Simulation summary

band alignment (HSE06, as a correction to r2SCAN) gives the (010) ordered TbGa0.5Al0.5O3 surface (P21/c) (against: SiC) (remark: about 0.5 eV more on a face of like energy; 4f levels left out) a barrier for electrons from cubic SiC by HSE06 of 3.45 eV.